DFT results

Calculations on BaMg3Te4 (P4/mmm) with r²SCAN+D4 yield a volume of 31 Å³/atom. Calculations on RuRh5 (#10) with r2SCAN yield a volume of 14 Å³/atom. With HSE06, we obtain for Ca4Rh2NiPdZn2 (#8) a N(E) within ~0.4 eV of EF of 0.324 states/eV per atom and a mixing enthalpy with respect to Imm2 Ca2RhPdZn and Imm2 Ca2RhNiZn of 3.249 meV atom⁻¹. With r²SCAN+rVV10, we obtain for CoSi2(111)/Bi2Te2Se(0001) (remark: this method failed a lab check: work of separation) a work of separation per unit area of 0.473 J/m^2. With r2SCAN, we obtain for Hf6Si2P (#189) an elastic shear modulus of 92.9 GPa, a modulus of elasticity of 231 GPa, a Poisson ratio of 0.25, a density of 11.6 g/cm3, a modulus of hydrostatic compression of 151 GPa and an A^U of 0.21. With r2SCAN, we obtain for Dy2Pd2Cd (P4/mbm) a formation enthalpy of -0.9 eV per atom. With HSE06, we obtain for a defect pair of Mg incorporated on the In sublattice and C incorporated on the O sublattice in cubic indium sesquioxide (remark: C_O–Mg_In(+5) may not be converged) a total magnetic moment in charge state +5 of 0 Bohr magnetons. Calculations on P4/mmm NbIr(101) on Pnma SnSe(100) with r²SCAN+rVV10 with HSE06 band edges (remark: this method failed a lab check: a barrier's change between two metals on one substrate) yield an n-type Schottky barrier height of 0.14 eV and a p-type Schottky barrier height of 0.84 eV. With HSE06, we obtain for MgCaNi2P2 (#164) a calculated electronic band gap of 0.0 eV. Calculations on Th3Am2O9 (#119) with r2SCAN yield an americium site moment of 5.32 Bohr magnetons. Calculations on Na3AuGe5 (#189) (face: (0 0 1)) with r²SCAN+rVV10, with faces that a learned potential relaxed and DFT didn't yield an E_form of a 5 nm particle from MLFF-relaxed slabs not re-relaxed in DFT of 0.008 eV per atom. With r2SCAN, we obtain for SrMgZnSn2 (#119) a ⟨V_Bader⟩(Sr) of 21.7 Å^3, a ⟨V_Bader⟩(Mg) of 7.5 Å^3, a ⟨V_Bader⟩(Zn) of 21.7 Å^3 and a ⟨V_Bader⟩(Sn) of 40.5 Å^3. Calculations on germanium (Ge) (#57) with r2SCAN yield an effective mass of holes in the c direction of 0.12 m0, a b-axis hole mass mh,b of 0.67 m0 and an effective mass of holes in the a direction of 6.3 m0. Measurements on Ge (Fd-3m) find a hole mass of 0.3 m_e (298 K). Measurements on Ge (diamond, Fd-3m) find a hole mass of 0.37 m_e (300 K). With r²SCAN with HSE06 band edges, we obtain for P vacancy in MgBeSi2P4 (I-4) (remark: further charges may be stable) an emission FWHM at 300 K for electron capture in charge state +1 of 0.29 eV. Calculations on Mg12Zn3InSe16 (R3m) with r2SCAN yield a density of 3.74 g/cm3, a ΔE vs. competing phases of 44 meV atom⁻¹ and an atomization energy per atom of 3.38 eV per atom. Calculations on CaTiIr2Si (I-4m2) with r2SCAN yield a DOS(EF) of 0.66 per eV per atom. With HSE06, we obtain for K2Mo9Se9 (#176) a calculated electronic band gap of 0.2 eV. With r2SCAN, we obtain for ordered Cu2Hg0.6Zn0.4SnS4 (001) (#5) (Hg-terminated, with S, Cu, S, Sn and S beneath and, on the other side, S-terminated, with Cu, S, Sn, S, Cu, S, Hg, S, Cu and S beneath) a mean specific surface energy of 0.54 J/m^2 and an average isotropic surface stress (positive = tensile) of 0.9 N/m. With r2SCAN, we obtain for AgSiP (#160) a mean LO phonon frequency ωLO of 31 meV. With ωB97X, we obtain for Ga3AlP2SbAs (P1) (at 4 GPa) a calculated electronic band gap of 5.4 eV. With r2SCAN, we obtain for RuPd2In3 (#123) a shortest Ru–In bond length of 2.77 angstrom and a shortest Pd–In bond length of 2.83 angstrom. With PBEsol, we obtain for BaCu2InS4 (#121) a N(E) within ~0.2 eV of EF of 0.395 states/eV per atom. Calculations on manganese dibromide (MnBr2) (#166) with r²SCAN+U+rVV10 yield a shortest Mn–Br bond length of 2.70 angstrom. Calculations on ordered In1.5Ga0.5F3 (#69) with r²SCAN shifted to the HSE06 gap yield a calculated E_onset − Eg of 0.02 eV, a lowest photon energy with direct absorption coefficient α_dir ≥ 10 μm⁻¹ of 2.20 eV and an ideal PCE at 0.5 μm absorber thickness (direct transitions only) of 25.5 %.